Simulation summary

r²SCAN gives AlIn6Tb (space group Fm-3m, no. 225) a cell volume of 790.4 Å³ and a number of atoms in the cell of 32.
PET-MAD-S 1.6 (machine-learned potential) gives CuPtYLa (space group Amm2, no. 38) a cell volume (8 atoms) of 187.8 Å³.
r2SCAN+SOC predicts that Zn4STe3 (space group Cm, no. 8) has a cell volume of 418.2 Å³, a number of formula units Z of 2 and a volume per atom of 26.14 Å³.
r2SCAN+U predicts that Mo3O8 (space group C2/m, no. 12) has a cell volume (Z = 2) of 345.6 Å³.